Simulation summary

compound	symmetry	theory	remark	result
Ba3O13V4	C2/c	DFT (r2SCAN)	-	unit-cell volume (Z = 4) 1350 Å³
FeLiO3	R-3	MACE-MPA-0+D3(BJ) (machine-learned potential)	-	unit-cell volume (hexagonal axes) 292.7 Å³; number of atoms in the cell 30
SSe3Sn3Zn	R3m	vdW-DF2	doubtful: it relaxed to a cell whose proportions differ from the given one's by over 8%	unit-cell volume (hexagonal axes, Z = 3) 755.3 Å³
MnIr2Ga4	R-3m	HSE12s	-	unit-cell volume (hexagonal axes, Z = 3) 322.7 Å³
Au	Im-3m	DFT (r2SCAN)	-	unit-cell volume 35.18 Å³; number of atoms in the cell 2
cubic BaZrO3	Pm-3m	DFT (PBE)	-	unit-cell volume 75.69 Å³; number of formula units Z 1; volume per atom 15.14 Å³
Fe2Ga2Se5	P-3m1	r2SCAN+rVV10	-	unit-cell volume (Z = 1) 197.8 Å³
Al3O10ScSi2	Pnn2	DFT (r2SCAN)	-	unit-cell volume (Z = 2) 363.6 Å³; volume per atom 11.36 Å³
Al7Co8Y9	Pm	DFT (r2SCAN)	-	unit-cell volume 456.5 Å³; number of formula units Z 1
O6PbSnTi2	I4mm	MACE-MPA-0 (machine-learned potential)	-	unit-cell volume (20 atoms) 290.2 Å³
Ca3In3Mg2	Immm	DFT (PBEsol)	-	unit-cell volume 410.7 Å³; number of formula units Z 2; volume per atom 25.67 Å³
Ge2H2Si5	Cm	r2SCAN+D4	-	unit-cell volume 2284 Å³; number of formula units Z 12
AgBGeO4	I-4	DFT (r2SCAN)	-	unit-cell volume 167.0 Å³; number of formula units Z 2
GaGeNa	P63/mmc	SevenNet-l3i5 (machine-learned potential)	-	unit-cell volume 146.4 Å³; number of atoms in the cell 6
Cu6GeIn	P4/mmm	DFT (PBEsol)	-	unit-cell volume 103.2 Å³; number of formula units Z 1; volume per atom 12.90 Å³
beta-CdO3Te	-	BEEF-vdW	-	unit-cell volume 1289 Å³; number of formula units Z 16
BrCl5Cs2Ge2	Cm	DFT (r2SCAN)	-	unit-cell volume 636.9 Å³; number of formula units Z 2
CoTa2	I4/mcm	PET-OMAD-S (machine-learned potential)	-	unit-cell volume (Z = 4) 180.8 Å³
ordered Mg0.25Cd0.75Se0.25Te0.75	Pm	DFT (r2SCAN)	-	unit-cell volume (8 atoms) 264.9 Å³
Ba8O16PbSn7	P1	r2SCANh	-	unit-cell volume 632.6 Å³; number of formula units Z 1
Ag4HgGe2O7	Cc	DFT (r2SCAN)	-	unit-cell volume 819.6 Å³; number of atoms in the cell 56; volume per atom 14.64 Å³
Au4GeBi2S	I4/mmm	r2SCAN+D3(BJ)-ATM	-	unit-cell volume (16 atoms) 340.5 Å³
AlIrO4	I41md	DFT (PBEsol)	-	unit-cell volume 233.3 Å³; number of formula units Z 4
BGaNP	P3m1	DFT (r2SCAN)	-	unit-cell volume 47.16 Å³; number of formula units Z 1
tetragonal O3SrZr	-	r2SCAN+D3(BJ)-ATM	-	unit-cell volume 276.6 Å³; number of atoms in the cell 20
AuCu5	P4/mmm	EAM (force field)	-	unit-cell volume 77.60 Å³; number of formula units Z 1
Ga4In2P5Sb	Cm	DFT (r2SCAN)	-	unit-cell volume 558.0 Å³; number of formula units Z 2; volume per atom 23.25 Å³
AgBiSF2	Cmcm	hybrid DFT (HSE06)	-	unit-cell volume 405.6 Å³; number of atoms in the cell 20
As2Hf3SiTa3	P-62m	DFT (PBEsol)	-	unit-cell volume (Z = 1) 155.8 Å³
AlAs3B2	Cm	DFT (PBEsol)	doubtful: it relaxed to a cell whose proportions differ from the given one's by over 8%	unit-cell volume (Z = 2) 197.2 Å³
AlLa2LuO6	P-6m2	DFT (PBE)	-	unit-cell volume 151.4 Å³; number of formula units Z 1
TaNbN2	Imm2	DFT (PBEsol)	-	unit-cell volume (8 atoms) 85.12 Å³